When Sc<sub>2</sub>Zn<sub>4</sub>Al<sub>3</sub> in Cmce is calculated with r2SCAN, the density of states at the Fermi energy is 0.59 per eV per atom.

When Fe on Zn's site in NaZnP in P4/nmm (in the growth that favours it most) is calculated with r2SCAN with HSE06 band edges, the defect formation energy ΔH<sub>D</sub>,q (q = +2, E<sub>F</sub> = E<sub>V</sub>) is 0.88 eV, the defect formation energy ΔH<sub>D</sub>,q (q = +1, E<sub>F</sub> = E<sub>V</sub>) is 0.13 eV, the defect formation energy ΔH<sub>D</sub>,q (q = 0, E<sub>F</sub> = E<sub>V</sub>) is 0.64 eV, the defect formation energy ΔH<sub>D</sub>,q (q = -1, E<sub>F</sub> = E<sub>V</sub>) is 1.86 eV and the defect formation energy ΔH<sub>D</sub>,q (q = -2, E<sub>F</sub> = E<sub>V</sub>) is 4.09 eV.

When Cs2OsO4 in Cmcm is calculated with r2SCAN+rVV10, the volume is 23.9 A^3/atom.

When ZrWRe2N6 in C2 is calculated with HSE06, the calculated direct gap E<sub>g</sub>^dir is 0.46 eV.

When praseodymium monosilicide (PrSi) in Pnma is calculated with r2SCAN, the shortest Si–Si distance is 2.51 Å and the nearest-neighbour Pr–Si distance is 3.11 Å.

We ran rev-vdW-DF2 on NiCuIn4 in P4/mmm and found that its electronic DOS in a window of about ±0.2 eV centered on the Fermi energy is 0.355 states/eV per atom.

When Ba<sub>2</sub>CoInO<sub>5</sub> in P2<sub>1</sub> is calculated with r2SCAN+U, the energy above the convex hull is 95 meV atom⁻¹ and the theoretical density is 6.18 g/cm^3.

When P vacancy in PdPS in Pbcn is calculated with r2SCAN+rVV10 with HSE06 band edges, the number of unpaired electrons in the 0 charge state is 1.